Compound	Symmetry	Theory	Remark	Result
Re2Zn4Te5O26	P-3	r2SCAN+rVV10	-	unit cell volume 452.5 Å³; number of formula units Z 1; volume per atom 12.23 Å³
europium monoxide (EuO)	R3m	DFT (PBEsol)	not the ground state	unit cell volume (hexagonal axes, 6 atoms) 117.2 Å³
rock-salt LiCl	Fm-3m	DFT (PBE)	-	volume of the conventional unit cell (8 atoms) 136.5 Å³
ordered AlP0.6As0.4	Imm2	DFT (PBEsol)	-	cell volume V (20 atoms) 428.0 Å³; volume per atom 21.40 Å³
ZnHfCl6 (zinc hafnium chloride)	P-31c	r2SCAN+rVV10	-	conventional cell volume 392.8 Å³; number of formula units Z 2
Na4ClF3	Pm-3m	DFT (PBEsol)	-	conventional cell volume 123.3 Å³; number of atoms in the cell 8
Ag3Ge (silver germanide)	Pmmn	PET-MAD-S 1.6 (machine-learned potential)	-	unit-cell volume (8 atoms) 138.6 Å³; volume per atom 17.33 Å³
h-ScN	P63/mmc	SevenNet-l3i5 (machine-learned potential)	-	cell volume V 54.42 Å³; number of atoms in the cell 4; volume per atom 13.61 Å³